Simulation summary

DFT (r2SCAN) gives KV<sub>5</sub>Se<sub>8</sub> (No. 8) an electron band mass of 3.00 m_e.
DFT (r2SCAN) predicts that Mg<sub>2</sub>Zn<sub>3</sub>CdS<sub>2</sub>Se<sub>4</sub> (No. 1) has an electron band mass of 0.18 m_e.
r2SCAN+rVV10 gives Pb3Zn2Te5 (R3m) an electron band mass of 0.20 m_e.
DFT (r2SCAN) gives CaYAgSe<sub>3</sub> (No. 63) an electron band mass of 0.82 m_e.
r2SCAN+rVV10 gives C7H7IN2O3 (P-1) an electron band mass of 3.50 m_e.
r2SCAN+rVV10 gives Bi<sub>2</sub>Ge<sub>2</sub>S<sub>5</sub> (No. 164) an electron band mass of 0.27 m_e.
DFT (r2SCAN) predicts that aluminum arsenate (AlAsO<sub>4</sub>) (No. 65) has an electron band mass of 0.34 m_e.
DFT-PBEsol gives Ba2CaSe3 (P-3m1) an electron band mass of 0.39 m_e.
r2SCAN+U predicts that Sr3AcFe2O8 (Amm2) has an electron band mass of 3.70 m_e.
rVV10 gives CuAuC8N6 (Cm) (remark: doubtful: it relaxed to a cell whose proportions differ from the given one's by over 8%) an electron band mass of 7.70 m_e.
r2SCAN+rVV10 predicts that K3IBrCl (P21/m) has an electron band mass of 0.40 m_e.
DFT (r2SCAN) gives rubidium selenate (Rb<sub>2</sub>SeO<sub>4</sub>) (No. 62) an electron band mass of 0.55 m_e.
r2SCAN+rVV10 gives Cs2TaSeBr5 (I4mm) an electron band mass of 1.60 m_e.
r2SCAN+rVV10 gives CsSmMgTe<sub>3</sub> (No. 63) an electron band mass of 0.55 m_e.
DFT (r2SCAN) gives LiTl<sub>2</sub>Np<sub>3</sub>O<sub>12</sub> (No. 166) an electron band mass of 45.00 m_e.
r2SCAN+U gives K<sub>2</sub>NiPuO<sub>6</sub> (No. 139) an electron band mass of 3.10 m_e.
DFT (r2SCAN) gives Mn<sub>3</sub>S<sub>4</sub> (No. 2) an electron band mass of 0.59 m_e.
DFT (r2SCAN) gives Rb<sub>2</sub>MgNiH<sub>6</sub> (No. 164) an electron band mass of 2.40 m_e.
DFT-PBEsol gives CaZn<sub>3</sub>Te<sub>4</sub> (No. 6) an electron band mass of 0.10 m_e.
DFT (r2SCAN) gives lithium tetrafluoroantimonate (LiSbF<sub>4</sub>) (No. 198) an electron band mass of 3.10 m_e.
DFT (r2SCAN) gives Li2GaBTe4 (I-4) an electron band mass of 0.57 m_e.
r2SCAN+rVV10 gives C<sub>18</sub>H<sub>24</sub>CuN<sub>6</sub>O<sub>6</sub> (No. 2) an electron band mass of 32.00 m_e.
TASK gives B<sub>7</sub>P<sub>2</sub>As<sub>3</sub>Sb<sub>2</sub> (No. 160) an electron band mass of 0.31 m_e.
DFT-PBEsol gives Ga<sub>2</sub>Al<sub>5</sub>P<sub>4</sub>As<sub>3</sub> (No. 160) ((10-10) biaxial strain, ε = +1.5%) an electron band mass of 0.35 m_e.
DFT (r2SCAN) predicts that Cu<sub>2</sub>GaAlSe<sub>4</sub> (No. 121) has an electron band mass of 0.13 m_e.
r2SCAN+U predicts that Li<sub>2</sub>VF<sub>6</sub> (No. 136) has an electron band mass of 19.00 m_e.
DFT (r2SCAN) gives CdI3 (C2) (+1.6% biaxial strain in the (100) plane) (remark: doubtful) an electron band mass of 1.28 m_e.
r2SCAN+U predicts that dicalcium ferrite (Ca<sub>2</sub>Fe<sub>2</sub>O<sub>5</sub>) (No. 55) has an electron band mass of 1.70 m_e.
r2SCAN+rVV10 gives C<sub>11</sub>H<sub>12</sub>ClF<sub>3</sub>N<sub>2</sub>O<sub>2</sub>RuS (No. 2) an electron band mass of 12.00 m_e.
DFT (LDA) gives BaSeSO6 (R3) an electron band mass of 1.85 m_e.
r2SCAN+rVV10 gives Cs<sub>2</sub>SiCl<sub>5</sub>F (No. 107) an electron band mass of 0.67 m_e.
GFN1-xTB (tight binding) predicts that Hf<sub>2</sub>TaNb<sub>5</sub>S<sub>12</sub> (No. 1) (remark: doubtful) has an electron band mass of 2.09 m_e.